Computed values

Q: What does MACE-MPA-0 (machine-learned potential) give for Sn$_{2}$Zr$_{3}$Pb$_{5}$O$_{15}$ (space group R3m)?
A: The unit cell volume (hexagonal axes, 75 atoms) is 1122 Å³ and the volume per atom is 14.96 Å³.

Task: estimate the DFT-r2SCAN result for UBa$_{2}$O$_{2}$Br$_{2}$F$_{4}$ (space group I4/mmm).
Answer: unit cell volume (Z = 2) 473.2 Å³

Task: estimate the DFT-r2SCAN result for ZnRu$_{2}$Sc$_{3}$N (space group Fd$\bar{3}$m).
Answer: unit cell volume 1698 Å³ and number of formula units Z 16

Q: What does DFT-HSE06 give for Sc2SnTe4 (space group Cmmm)?
A: The unit cell volume is 414.9 Å³ and the number of formula units Z is 2.

Task: estimate the DFT-r2SCAN result for PtCd8Zn7Si16P32 (space group I-4).
Answer: unit cell volume (128 atoms) 2563 Å³ and volume per atom 20.02 Å³

Task: estimate the DFT-PBEsol result for GaScN$_{2}$ (space group P4/mmm).
Answer: unit cell volume 41.86 Å³ and number of formula units Z 1

Task: estimate the DFT-HSE06 result for NpIr2Si2 (space group P4/nmm) (remark: not the ground state).
Answer: unit cell volume (10 atoms) 167.2 Å³

Task: estimate the PET-OMat-S (machine-learned potential) result for Sr3Mn2O8 (space group R-3m).
Answer: unit cell volume (hexagonal axes, 39 atoms) 555.1 Å³ and volume per atom 14.23 Å³

Task: estimate the DFT-r2SCAN result for OsCrAs$_{4}$ (space group P2/m).
Answer: unit cell volume 104.1 Å³ and number of atoms in the cell 6

Q: What does DFT-PBEsol give for Sn3O4 (space group P42/mbc)?
A: The unit cell volume (Z = 4) is 464.8 Å³ and the volume per atom is 16.60 Å³.

Q: What does DFT-r2SCAN give for Dy6TmS8 (space group Fm-3m)?
A: The unit cell volume (60 atoms) is 1325 Å³.

Q: What does DFT-r2SCAN give for SnCa$_{7}$N$_{6}$ (space group Ibam)?
A: The unit cell volume is 944.2 Å³ and the number of atoms in the cell is 56.

Task: estimate the DFT-PBEsol result for HMgOF (space group Pmn21).
Answer: unit cell volume (8 atoms) 69.53 Å³

Q: What does DFT-r2SCAN give for Ru$_{2}$B$_{3}$ (space group P6$_{3}$/mmc)?
A: The unit cell volume (Z = 2) is 93.67 Å³.

Q: What does DFT-r2SCAN give for chromium diboride (space group R$\bar{3}$m)?
A: The unit cell volume (hexagonal axes, Z = 6) is 139.5 Å³.

Q: What does MACE-MPA-0 (machine-learned potential) give for AuSbSn2O6 (space group Pmm2)?
A: The unit cell volume (10 atoms) is 139.8 Å³.

Q: What does DFT (LDA) give for BiAuBa$_{2}$ (space group Fm$\bar{3}$m)?
A: The unit cell volume (16 atoms) is 534.6 Å³.

Task: estimate the DFT-PBE result for lithium bifluoride (space group R$\bar{3}$m).
Answer: unit cell volume (hexagonal axes, 12 atoms) 106.6 Å³

Q: What does AM05 give for dinickel boride (space group I4/mcm)?
A: The unit cell volume (Z = 4) is 101.3 Å³.

Q: What does DFT-r2SCAN give for Co$_{5}$CrTi$_{6}$ (space group Cmmm)?
A: The unit cell volume (Z = 2) is 319.2 Å³ and the volume per atom is 13.30 Å³.

Q: What does DFT-PBEsol give for Mo$_{4}$WTa (space group Cmmm)?
A: The unit cell volume is 188.8 Å³, the number of atoms in the cell is 12 and the volume per atom is 15.73 Å³.

Task: estimate the DFT-r2SCAN result for CuScS$_{2}$ (space group P3m1).
Answer: unit cell volume 72.42 Å³ and number of formula units Z 1

Q: What does DFT-HSE06 give for HfRb$_{2}$Cl$_{2}$I$_{4}$ (space group C2/m)?
A: The unit cell volume (Z = 2) is 726.4 Å³.

Task: estimate the r2SCAN+U result for titanium(III) phosphate (space group C2/c).
Answer: unit cell volume 889.2 Å³ and number of atoms in the cell 72

Q: What does PET-OMat-S (machine-learned potential) give for Zn$_{2}$Sr$_{3}$Ba (space group C2/m)?
A: The unit cell volume (24 atoms) is 1005 Å³.

Task: estimate the DFT-PBEsol result for GaAg$_{3}$Pd$_{4}$ (space group I4/mmm).
Answer: unit cell volume 243.3 Å³ and number of formula units Z 2

Task: estimate the PET-MAD-S 1.6 (machine-learned potential) result for ZnHgSSe (space group R3m).
Answer: unit cell volume (hexagonal axes) 292.1 Å³, number of formula units Z 3 and volume per atom 24.35 Å³

Task: estimate the r2SCAN+SOC result for CsRbPdF4 (space group Pmmm).
Answer: unit cell volume 158.8 Å³ and number of atoms in the cell 7

Q: What does DFT (LDA) give for Mg$_{2}$Si$_{2}$PAs$_{3}$ (space group C2)?
A: The unit cell volume is 356.0 Å³ and the number of atoms in the cell is 16.

Task: estimate the DFT-r2SCAN result for Cr$_{5}$Ba$_{6}$SiO$_{16}$ (space group R3).
Answer: unit cell volume (hexagonal axes) 2426 Å³ and number of formula units Z 6

Q: What does DFT-r2SCAN give for Zn$_{3}$Sr$_{4}$Ge (space group Amm2)?
A: The unit cell volume is 491.2 Å³, the number of formula units Z is 2 and the volume per atom is 30.70 Å³.

Q: What does DFT-r2SCAN give for SnSi$_{3}$O$_{8}$ (space group Pmmm)?
A: The unit cell volume is 106.7 Å³ and the number of atoms in the cell is 12.